DFT results

r²SCAN gives Hf2CoRh (space group P4/mmm) an unsigned on-site spin magnetic moment (Co, w/ SOC) of 1.57 μ_B.
r²SCAN predicts that monoclinic Y3NpPu2N6 (space group C2/m) has an unsigned on-site spin magnetic moment (Np, w/ SOC) of 2.76 μ_B and an unsigned on-site spin magnetic moment (Pu, w/ SOC) of 4.00 μ_B.
r2SCAN+U gives triclinic CuNi2SbO6 (space group P1) an unsigned on-site spin magnetic moment (Cu, w/ SOC) of 0.72 μ_B.
r²SCAN predicts that tetragonal Fe2Rh9Ir (space group P4/mmm) has an unsigned on-site spin magnetic moment (Fe, w/ SOC) of 3.38 μ_B.
r²SCAN predicts that monoclinic Ti8V2Ir (space group C2/m) has an unsigned on-site spin magnetic moment (V, w/ SOC) of 1.82 μ_B.
r2SCAN+rVV10 predicts that CsPaSe2Cl (space group P21/m) has an unsigned on-site spin magnetic moment (Pa, w/ SOC) of 0.85 μ_B.
r2SCAN+U predicts that trigonal TlBaVF6 (space group P3m1) has an unsigned on-site spin magnetic moment (V, w/ SOC) of 1.53 μ_B and a total spin moment (SOC included) of 2.00 μB per formula unit.
r²SCAN gives tetragonal Mn2Ir5GaB2 (space group P4/mbm) an unsigned on-site spin magnetic moment (Mn, w/ SOC) of 4.04 μ_B.
r2SCAN+rVV10 predicts that TlCeP2Se6 (space group P21/c) has an unsigned on-site spin magnetic moment (Ce, w/ SOC) of 1.00 μ_B and a total spin moment (SOC included) of 0.99 μB per formula unit.
r2SCAN+U predicts that orthorhombic Sc2CrSbO8 (space group Cmmm) has an unsigned on-site spin magnetic moment (Cr, w/ SOC) of 1.06 μ_B and a total spin moment (SOC included) of 1.00 μB per formula unit.
r2SCAN+U+rVV10 predicts that PbFeCl5 (space group C2/c) has an unsigned on-site spin magnetic moment (Fe, w/ SOC) of 3.89 μ_B.
r²SCAN predicts that Eu(IO3)2 (space group C2/c) has an unsigned on-site spin magnetic moment (Eu, w/ SOC) of 6.63 μ_B.
r²SCAN gives rhombohedral ZnReF6 (space group R-3) an unsigned on-site spin magnetic moment (Re, w/ SOC) of 1.46 μ_B.
r2SCAN+rVV10 predicts that monoclinic Na3NpSn2Se6 (space group C2/m) has an unsigned on-site spin magnetic moment (Np, w/ SOC) of 2.90 μ_B.
r²SCAN gives rhombohedral Gd6TeO12 (space group R-3) an unsigned on-site spin magnetic moment (Gd, w/ SOC) of 6.80 μ_B.
r2SCAN+rVV10 predicts that Tl3CeU2Se6 (space group C2/m) has an unsigned on-site spin magnetic moment (Ce, w/ SOC) of 1.04 μ_B and an unsigned on-site spin magnetic moment (U, w/ SOC) of 2.46 μ_B.
r2SCAN+U gives rhombohedral K2MnU3O11 (space group R-3c) an unsigned on-site spin magnetic moment (Mn, w/ SOC) of 4.28 μ_B and a total spin moment (SOC included) of 4.99 μB per formula unit.
r²SCAN predicts that cubic VFeSb has an unsigned on-site spin magnetic moment (V, w/ SOC) of 1.55 μ_B and an unsigned on-site spin magnetic moment (Fe, w/ SOC) of 1.81 μ_B.
r2SCAN+rVV10 gives monoclinic Pb2CuCl6 (space group P2_1/c) an unsigned on-site spin magnetic moment (Cu, w/ SOC) of 0.58 μ_B and a total spin moment (SOC included) of 1.00 μB per formula unit.
r²SCAN predicts that trigonal CoPdSb2 (space group P-3m1) has an unsigned on-site spin magnetic moment (Co, w/ SOC) of 0.59 μ_B.
r2SCAN+rVV10 predicts that RbGdHgS3 (space group Cmcm) has an unsigned on-site spin magnetic moment (Gd, w/ SOC) of 6.94 μ_B.
r2SCAN+rVV10 gives K3PuCl6 (space group R-3) an unsigned on-site spin magnetic moment (Pu, w/ SOC) of 4.55 μ_B and a total spin moment (SOC included) of 4.86 μB per formula unit.
r2SCAN+U gives Sr2NpPuO6 (space group P21/c) an unsigned on-site spin magnetic moment (Np, w/ SOC) of 2.47 μ_B, an unsigned on-site spin magnetic moment (Pu, w/ SOC) of 3.42 μ_B and a total spin moment (SOC included) of 6.72 μB per formula unit.
r²SCAN predicts that monoclinic Ti4Ta3Nb4 (space group C2/m) has an unsigned on-site spin magnetic moment (Ti, w/ SOC) of 0.41 μ_B and an unsigned on-site spin magnetic moment (Ta, w/ SOC) of 0.14 μ_B.
r2SCAN+rVV10 predicts that rhombohedral Ba3FeUS6 (space group R-3c) has an unsigned on-site spin magnetic moment (Fe, w/ SOC) of 3.49 μ_B and an unsigned on-site spin magnetic moment (U, w/ SOC) of 1.78 μ_B.
r2SCAN+U predicts that orthorhombic KPuI4 (space group Cmc2_1) has an unsigned on-site spin magnetic moment (Pu, w/ SOC) of 4.74 μ_B.
r²SCAN predicts that triclinic MnPt3Ge (space group P-1) has an unsigned on-site spin magnetic moment (Mn, w/ SOC) of 4.11 μ_B.
r²SCAN predicts that trigonal CrAm6Si2S14 (space group P3) has an unsigned on-site spin magnetic moment (Cr, w/ SOC) of 2.61 μ_B, an unsigned on-site spin magnetic moment (Am, w/ SOC) of 5.75 μ_B and a total spin moment (SOC included) of 33.05 μB per formula unit.
r²SCAN predicts that Cs2ReF6 (space group P-3m1) has an unsigned on-site spin magnetic moment (Re, w/ SOC) of 1.45 μ_B.
r2SCAN+U predicts that MgNiPtO4 (space group Imma) has an unsigned on-site spin magnetic moment (Ni, w/ SOC) of 1.69 μ_B.
r²SCAN predicts that tetragonal KGdTa2O7 (space group P4/mmm) has an unsigned on-site spin magnetic moment (Gd, w/ SOC) of 6.91 μ_B.
r2SCAN+U predicts that monoclinic TiTaO4 (space group Pc) has an unsigned on-site spin magnetic moment (Ti, w/ SOC) of 0.69 μ_B and a total spin moment (SOC included) of 1.00 μB per formula unit.